DFT results

- CuIn₃P₂Te₂ [P4̄m2]: r²SCAN+rVV10 cell volume 220.6 Å³, number of formula units Z 1, volume per atom 27.57 Å³
- h-MgO [P6₃/mmc]: rigid-ion Morse (force field) cell volume 45.21 Å³, number of formula units Z 2
- PbS₂ [Pnnm]: MACE-MPA-0 (machine-learned potential) cell volume (6 atoms) 171.3 Å³
- FeO [I-4m2]: r²SCAN+rVV10 cell volume 45.88 Å³, number of atoms in the cell 4, volume per atom 11.47 Å³
- SmCo₃Ga₂ [P6/mmm]: r²SCAN cell volume 271.6 Å³, number of atoms in the cell 18
- LaAu₂In [P6₃/mmc]: MACE-MPA-0 (machine-learned potential) cell volume (8 atoms) 195.4 Å³, volume per atom 24.42 Å³
- ZrIn₆ [Fm3̄m]: rMS-RPBEl cell volume (28 atoms) 709.8 Å³, volume per atom 25.35 Å³
- Ba₂Cu₂Cd₂S₅ [C2/m]: SevenNet-0 (machine-learned potential) cell volume 521.4 Å³, number of atoms in the cell 22, volume per atom 23.70 Å³